DFT results

Task: estimate the r2SCAN+rVV10 result for Rb3KCaCl6 [R-3c].
Answer: average Bader volume of Rb 27.8 Å3, average Bader volume of K 20.9 Å3, average Bader volume of Ca 12.7 Å3 and average Bader volume of Cl 35.4 Å3

Task: estimate the r2SCAN result for NaSrIrH6 [F-43m].
Answer: average Bader volume of Na 9.4 Å3, average Bader volume of Sr 18.2 Å3, average Bader volume of Ir 20.0 Å3 and average Bader volume of H 9.3 Å3

Task: estimate the r2SCAN+rVV10 result for K2PbCl4 (potassium tetrachloroplumbate(II)) [Pbam, #55].
Answer: average Bader volume of K 20.9 Å3, average Bader volume of Pb 24.4 Å3 and average Bader volume of Cl 34.7 Å3

Q: What does r2SCAN give for NbPd12Zn3 [P4/mmm, #123]?
A: The average Bader volume of Nb is 12.4 Å3, the average Bader volume of Pd is 15.8 Å3 and the average Bader volume of Zn is 11.4 Å3.

Task: estimate the r2SCAN result for Y2CuAg3 [P4mm].
Answer: average Bader volume of Y 15.6 Å3, average Bader volume of Cu 20.1 Å3 and average Bader volume of Ag 23.6 Å3

Task: estimate the r2SCAN result for Ca2Pt3AuGa4 [P-4m2, #115].
Answer: average Bader volume of Ca 13.9 Å3, average Bader volume of Pt 26.9 Å3, average Bader volume of Au 23.8 Å3 and average Bader volume of Ga 15.0 Å3

Q: What does r2SCAN+rVV10 give for Cs2EuSnCl6 [Fm-3m]?
A: The average Bader volume of Cs is 42.7 Å3, the average Bader volume of Eu is 19.3 Å3, the average Bader volume of Sn is 21.0 Å3 and the average Bader volume of Cl is 36.1 Å3.

Q: What does r2SCAN give for LaIrCu4 [Cmmm, #65]?
A: The average Bader volume of La is 20.0 Å3, the average Bader volume of Ir is 21.7 Å3 and the average Bader volume of Cu is 13.0 Å3.